[r²SCAN] Zn2SnSiN4 [Pm]: cell volume V (8 atoms) = 97.15 Å³
[MACE-MPA-0 (machine-learned potential)] Hf2ZrNi4P4 [I-42m]: cell volume V = 324.0 Å³, number of formula units Z = 2
[r²SCAN] CaLaAuCu [F-43m]: volume of the conventional unit cell = 388.1 Å³, number of atoms in the cell = 16
[PBE+D3(BJ)] α-BiI: cell volume = 1251 Å³, number of formula units Z = 16, volume per atom = 39.10 Å³
[PET-OMat-S (machine-learned potential)] rock-salt InN [Fm-3m]: volume of the unit cell (Z = 4) = 104.7 Å³
[r²SCAN] Ga7AlN2Sb6 [R3m, #160]: unit cell volume (hexagonal axes) = 1165 Å³, number of formula units Z = 3, volume per atom = 24.27 Å³
[PET-OMat-S (machine-learned potential)] tungsten molybdenum chromium nitride W2MoCrN4 [P-6m2, #187]: unit cell volume (Z = 1) = 78.01 Å³, volume per atom = 9.751 Å³
[r²SCAN] titanium palladium silicide TiPdSi2 [Pmmm, #47]: cell volume V (Z = 1) = 56.22 Å³, volume per atom = 14.05 Å³
[PET-OMat-S+D3(BJ) (machine-learned potential)] cubic CsCdBr3: volume of the conventional unit cell (5 atoms) = 170.4 Å³, volume per atom = 34.08 Å³
[r²SCAN] Sc3CrC3 [Cmcm]: cell volume V (28 atoms) = 374.4 Å³
[r²SCAN] Zr3ON [C2/m]: cell volume V (Z = 4) = 289.2 Å³
[PBEsol+U] Mg2GeO4 [I-42d]: volume of the conventional unit cell = 338.2 Å³, number of formula units Z = 4
[r²SCAN] scandium nickel rhodium silicide ScNiRhSi3 [I4/mmm, #139]: volume of the conventional unit cell (24 atoms) = 356.4 Å³, volume per atom = 14.85 Å³
[PET-MAD-S 1.6 (machine-learned potential)] CsZnAs [C2/m]: unit cell volume (Z = 4) = 394.5 Å³
[GGA-PBEsol] Pd-Ag-Cu-Sn compound PdAg2CuSn2 [Immm, #71]: unit-cell volume (Z = 2) = 217.9 Å³, volume per atom = 18.16 Å³
[r2SCAN+D4] HfTeO4 [Pca21]: unit-cell volume (Z = 4) = 306.7 Å³